Simulation summary

[r2SCAN meta-GGA] Ta2Ir2GaSb (I-42d, tetragonal): energy above hull = 0.0 meV/atom, cohesive energy = 6.58 eV/atom, density = 13.73 g/cm³, formation energy with spin-orbit coupling = -0.656 eV/atom
[r2SCAN+U] Bi4Cu3V2O14 (P-1, triclinic): energy above hull = 0.0 meV/atom, density = 7.25 g/cm³, formation energy with spin-orbit coupling = -1.509 eV/atom
[r2SCAN meta-GGA] CsFeHfS3 (P-1): energy above hull = 23 meV/atom, cohesive energy = 4.86 eV/atom, density = 5.18 g/cm³, formation energy with spin-orbit coupling = -1.429 eV/atom
[r2SCAN meta-GGA] ordered Rb0.5K0.5GaH4 (R-3, rhombohedral): energy above hull = 13 meV/atom, cohesive energy = 2.41 eV/atom, density = 2.26 g/cm³
[r2SCAN meta-GGA] CmWN3 (Ama2, orthorhombic): energy above hull = 19 meV/atom, cohesive energy = 6.30 eV/atom, density = 10.11 g/cm³, net moment = 0.00 μB per formula unit, formation energy with spin-orbit coupling = -1.055 eV/atom
[r2SCAN+U+rVV10] MnAu2F8 (P-1, triclinic): energy above hull = 78 meV/atom, density = 6.49 g/cm³, formation energy with spin-orbit coupling = -1.638 eV/atom
[r2SCAN meta-GGA] BaCeAcN3 (P21/m, monoclinic): energy above hull = 21 meV/atom, cohesive energy = 5.24 eV/atom, density = 7.57 g/cm³, formation energy with spin-orbit coupling = -1.266 eV/atom
[r2SCAN meta-GGA] rhombohedral YOF (R-3m): energy above hull = 0.0 meV/atom, cohesive energy = 6.82 eV/atom, density = 5.23 g/cm³; vs measured: density 5.23 g/cm³ (rhombohedral, powder, X-ray density, X-ray diffraction)
[r2SCAN+rVV10] Cs8AuI3Br4 (R-3m): energy above hull = 56 meV/atom, cohesive energy = 2.96 eV/atom, density = 4.04 g/cm³, formation energy with spin-orbit coupling = -1.675 eV/atom
[r2SCAN meta-GGA] PbIn2S4 (Pnma, orthorhombic): energy above hull = 0.0 meV/atom, cohesive energy = 3.52 eV/atom, density = 5.93 g/cm³, formation energy with spin-orbit coupling = -0.708 eV/atom; vs measured: PbIn2S4 (monoclinic): density 5.5 g/cm³
[r2SCAN+rVV10] CdPoI (C2/m, monoclinic): energy above hull = 27 meV/atom, cohesive energy = 2.18 eV/atom, density = 6.45 g/cm³, formation energy with spin-orbit coupling = -0.383 eV/atom
[r2SCAN+rVV10] Rb3BiS3 (P213, cubic): energy above hull = 0.0 meV/atom, cohesive energy = 3.18 eV/atom, density = 4.01 g/cm³, formation energy with spin-orbit coupling = -1.105 eV/atom